I2 O6 S1 in #15, atomically thin sheet, 1-layer-thick film
functional: PET-OMat-S+D3(BJ) (machine-learned potential)
cleaving energy: 0.24 J/m2

intermetallic CaRhIn in #62
functional: r2SCAN
B_0: 77 GPa

VNb2N3 in P-6m2
functional: r2SCAN
density of electronic states g(E) within roughly 0.2 eV on either side of the Fermi level: 0.106 states/eV per atom

manganese iron telluride (MnFeTe2) in #49, double counting: following, kelvin: 600
functional: PBEsol+DMFT at 600 K, paramagnetic
computed energy gap of the paramagnetic state from dynamical mean-field theory: 1.2 eV
maximum persistent local moment μ_loc (one Cartesian component, paramagnetic DMFT): 4.7 Bohr magnetons
largest instantaneous local magnetic moment along one axis from DMFT: 4.70 Bohr magnetons

intermetallic WRe in #221
functional: PBEsol
crystal density: 20.26 g/cm^3
avg. NN distance r_NN: 2.701 angstrom
unit-cell edge length a: 3.118 angstrom
mean Re-site bond distance (CN = 8): 2.701 angstrom

NbZr2TiN4 in P4/mmm
functional: r2SCAN
formation energy: -1.69 eV per atom

BAs–BP alloy (25% BP) doped with Be to 10^18.78 cm⁻³ and grown at 900 °C at anion share 0
functional: VASP (PBEsol)
remark: in holes, at the solubility limit
log10 of the doping limit in cm⁻³: 19.70

Br1 Cl5 K2 Ti1 in #107
functional: r²SCAN+rVV10
magnetic moment: 0.00 μ_B/atom

As1 Hg1 O3 in #162
functional: HSE06+D3
magnetic moment: 0.00 μ_B/atom

F1 Ho1 Se1 in #62
functional: r²SCAN+rVV10
remark: 4f moments left out
magnetic moment: 0.00 μ_B/atom

lithiated spinel LiCoO2
functional: r2SCAN
crystal density: 5.14 g/cm^3
energy relative to the most stable decomposition products: -52 meV atom⁻¹
cohesive energy (E_coh): 4.75 eV per atom
experimental value: LiCoO2 (R-3m): density 5.1 g/cm³

ordered Mg0.5Zn0.5Se in #156
functional: LDA
remark: without LO-TO splitting
top zone-centre optical mode: 300 cm-1